formula  symmetry  case  functional  remark  result
KFeTi3O8  Cm  -  PBEsol with ACBN0's U's  -  site-averaged ACBN0 Hubbard correction U for the p manifold of the anion with the highest electronegativity 7.2 eV
Pd(111)/scheelite-structured PbWO4(101) interface  -  -  r2SCAN+rVV10  this method failed a lab check: a work of adhesion's change between two substrates  work of separation (WoS) 0.850 J/m^2; W_adh (upper limit 2 × metal surface energy) 0.852 J/m^2; equilibrium contact angle 123 degrees
Cs4Ag2VPS8  F222  -  DFT-HSE06  -  calculated band gap 2.16 eV
Sc5Sn3  P63/mcm  -  DFT-r2SCAN  -  volumetric mass density 5.15 g/cm^3; formation energy ΔE_cp relative to the most competing phases -82 meV atom⁻¹; E_coh 4.49 eV per atom; DOS at the Fermi level 0.62 per eV per atom
Ru2FeSi  P4/mmm  -  r2SCAN + SOC  -  magnetocrystalline anisotropy coefficient 1.73 MJ/m³; MCA energy 0.54 meV per magnetic atom
GdSCl  P21/c  -  r2SCAN+rVV10  -  Gd 5d orbital occupancy per atom 1.7; Gd 4f orbital occupancy per atom 7.1; centroid of the occupied Gd 4f PDOS (E_VBM = 0) -4.15 eV; S 3p orbital occupancy per atom 4.7; centroid of the occupied S 3p PDOS (E_VBM = 0) -1.56 eV; Cl 3p orbital occupancy per atom 5.4
an amorphous solid of 12.1% Na2O, 13.5% K2O, 15.9% BaO, 4.3% Al2O3, 54.2% P2O5 by moles  -  -  r2SCAN+rVV10  a learned potential made the glass  minimum thermal conductivity at 300 K (Cahill-Pohl model) 0.76 W/mK; Cahill minimum lattice thermal conductivity κ_min at high temperature 0.83 W/mK; longitudinal sound velocity v_l 4.29 km s⁻¹; transverse sound velocity v_t 2.25 km s⁻¹
SrAuSn3  I4mm  -  DFT-PBEsol  -  average DOS within approximately ±0.2 eV of the Fermi level 0.299 states/eV per atom; C11 53.35 GPa; C12 68.03 GPa; C13 51.10 GPa; C33 77.04 GPa; C44 11.30 GPa
GaBP2  R3m  constrained to the GaBAs2 lattice  DFT-r2SCAN  -  Voigt–Reuss–Hill shear modulus 65.13 GPa; Young's modulus (Voigt–Reuss–Hill average) 143.4 GPa; C11 139.6 GPa; C12 22.77 GPa; C13 8.28 GPa
CrTiMoO6  P42nm  -  r2SCAN + SOC  -  spin magnetisation 0.49 T
Y2Ni2Te  P-6m2  (0001) plane strained biaxially by -1%  AM05  -  average DOS within approximately ±0.2 eV of the Fermi level 1.171 states/eV per atom
Ag3PS4  Pmn21  (001) plane strained biaxially by +0.5%  DFT-PBEsol  -  strain-induced change in total energy 0.261 meV atom⁻¹; mean in-plane stress (negative in compression) 0.400 GPa
CaSnTeO6  P-31c  -  DFT-HSE06  -  calculated minimum direct band gap 4.75 eV; calculated band gap including spin-orbit coupling 4.62 eV; calculated lowest direct bandgap including spin-orbit interaction 4.75 eV
Mg3CdTe4  P-4m2  cadmium vacancy, in the growth limit that most favours this defect  r2SCAN+rVV10 with HSE06 band edges  further charges may be stable  formation energy with the Fermi level at midgap 1.35 eV
La5In  P-62m  -  DFT-r2SCAN  -  calculated band gap 0.00 eV
NaCuAl2Se4  I-42m  -  DFT-r2SCAN  -  hole effective mass in the ab plane 1.8 m_0; c-axis hole effective mass 2.1 m_0
CaPbTi2O6  Amm2  -  DFT-r2SCAN  -  calculated band gap 2.73 eV
CaAg2In  Fm-3m  pressure: 3 GPa  DFT-HSE06  -  average DOS within approximately ±0.2 eV of the Fermi level 0.364 states/eV per atom; average v_F 9.335 10⁵ m/s
VSb3O7  P-1  -  DD-RSH-CAM with spin-orbit coupling  -  calculated smallest vertical gap relative to the band gap E_g, both from DD-RSH-CAM 0.06 eV
Cu3OF5  Pc  -  r2SCAN shifted to the HSE06 gap  -  calculated absorption onset relative to the band gap 0.06 eV; optical absorption edge at 10 μm⁻¹ (direct transitions only) 2.22 eV; linear absorption coefficient (direct transitions, 589 nm) 0.00 per μm; η_max of an ideal 0.5 μm thick solar cell (direct transitions only) 18.9 %
HfZrNi4Si4  Cmmm  -  DFT-HSE06  -  average DOS within approximately ±0.2 eV of the Fermi level 0.341 states/eV per atom
Hf5Ga3S  P63/mcm  -  DFT-r2SCAN  -  magnitude of the S quadrupole coupling constant 5.36 MHz; highest-frequency S NQR line 2.68 MHz
BaPdGe3  Fmm2  -  DFT-PBEsol  -  length of lattice vector a 6.420 Å; b lattice parameter 6.412 Å; cell parameter along the c axis 10.27 Å; volumetric mass density 7.254 g/cm^3; mean distance to the closest neighbouring atom 2.694 Å; average distance between Ge and its 4 nearest neighbours 2.636 Å
CeAuAl4Ge2  R-3m  -  DFT-r2SCAN  -  volumetric mass density 5.97 g/cm^3; formation energy ΔE_cp relative to the most competing phases -18 meV atom⁻¹; E_coh 4.21 eV per atom; DOS at the Fermi level 0.60 per eV per atom